Simulation summary

Co₆Ge₂C (space group P4/mmm) / r2SCAN meta-GGA / DOS at the Fermi level 0.45 per eV per atom
BaZn₂Sn₂ (space group P4/nmm), (100)-oriented surface, BaZn₂Sn₂-terminated, with BaZn₂Sn₂ beneath / r2SCAN meta-GGA / change in distance of the outermost Ba atoms from the slab midplane on relaxation -0.04 angstrom / change in distance of the outermost Zn atoms from the slab midplane on relaxation -0.06 angstrom / change in distance of the outermost Sn atoms from the slab midplane on relaxation 0.05 angstrom
La2Rh2Zn3 (space group C2/m) / r2SCAN meta-GGA / ρ × λ (worst axis) 26.3 ×10⁻¹⁶ Ω m²
Cu(111) on CaF2(111) (fluorite structure) / r2SCAN+rVV10 (remark: this method failed a lab check: a work of adhesion's change between two substrates) / work of interfacial separation per unit area 0.43 J/m^2 / adhesion work (no more than twice the surface energy of the metal) 0.43 J/m^2 / Young contact angle θY 140 degrees; vs lab value: Cu on CaF2: work of adhesion 0.3 J/m² (1593 K, liquid metal, in helium, contact angle)
Ag₂SbSe₃ (space group C2/m) / r2SCAN+rVV10 / magnetization M 0.00 μB per atom
Mg₂Pt₂Ga (space group C2/c) / r2SCAN meta-GGA / formation enthalpy -0.81 eV atom⁻¹
Sc₃PtGa₂ (space group P4/mmm) / r2SCAN meta-GGA / calculated electronic band gap 0.00 eV
C14H10N2O5Zn (space group P2/c) / r2SCAN+rVV10 / Vzz at the N nucleus -10.8 ×10²¹ V/m² / N-site field-gradient asymmetry parameter 0.35 / abs(CQ) for N 5.32 MHz / highest ν_NQR(N) 4.46 MHz / Vzz at the Zn nucleus -5.46 ×10²¹ V/m² / Zn-site field-gradient asymmetry parameter 0.51
SrCoNi₂ (space group R-3m) / r2SCAN + spin-orbit coupling / orbital contribution to the Ni magnetic moment with spins oriented along the c axis 0.035 μ_B / m_orb(Co) for M ∥ a 0.076 μ_B / m_orb(Ni) for M ∥ a 0.041 μ_B
GaC₅NH₅I₃ (space group P-1) / r2SCAN + spin-orbit coupling / magnitude of the valence-band spin splitting 0.00 meV / α (VB spin splitting) 0.00 eV Å / spin splitting of the conduction band 0.00 meV / k-linear conduction-band spin-splitting coefficient 0.00 eV Å
Na2CaP4O12 (space group P4/nbm), holes / r2SCAN + spin-orbit coupling / Seebeck coefficient α for a doping density of 1e+18/cm³ at 600 K 671 μV K⁻¹ / Seebeck coefficient α for a doping density of 1e+19/cm³ at 600 K 473 μV K⁻¹ / Seebeck coefficient α for a doping density of 1e+20/cm³ at 600 K 279 μV K⁻¹ / Seebeck coefficient α for a doping density of 1e+21/cm³ at 600 K 110 μV K⁻¹
Na₂HgO₂ (space group I4/mmm), temp. 300 K / r2SCAN meta-GGA / frequency below which phonons contribute 50% of κL 56 cm⁻¹ / frequency below which phonons contribute 90% of κL 185 cm⁻¹